First-principles data

Cl4 F7 Rb7 V2 (I4/mmm) / r2SCAN+U / density 3.46 g/cm³ / energy above competing phases 42 meV/atom
CsLi2Bi (Pmmn) / r²SCAN / density 4.37 g/cm³ / energy above competing phases -37 meV/atom / cohesive energy 2.15 eV/atom
Ac1 Bi1 F6 (Pm3̄) / r²SCAN / density 8.98 g/cm³ / energy above competing phases 157 meV/atom / cohesive energy 4.82 eV/atom
2H-LiTaS2 (P63/mmc) / r²SCAN / density 6.67 g/cm³ / energy above competing phases -48 meV/atom / cohesive energy 5.31 eV/atom